Calculated properties

Task: estimate the DFT (r2SCAN) result for orthorhombic YAgIn₆ [Cmmm, #65] (remark: elastically unstable).
Answer: theoretical density 7.47 g/cm3

Task: estimate the DFT (r2SCAN) result for monoclinic Ti₆GeC₃ [P2₁/m, #11].
Answer: (ρλ)_max (worst transport axis) 42.4 ×10⁻¹⁶ Ω m²